LaThN2Br (P2/m, monoclinic)
functional: r²SCAN+rVV10
volume per atom: 21.7 Å^3/atom

AgCuIn4 (I422, tetragonal), (100)-oriented surface, 10.3 Å film
functional: PBE
surface energy σ: 0.55 J/m2

Li2C2 (Immm, orthorhombic)
functional: r2SCAN
density: 1.35 g cm⁻³
ΔE vs. competing phases: 11 meV atom⁻¹
cohesion energy: 4.67 eV/atom
measured: density 1.3 g/cm³ (orthorhombic)

Zn2P2S6 (C2/m)
functional: HSE06
calculated smallest direct gap: 3.50 eV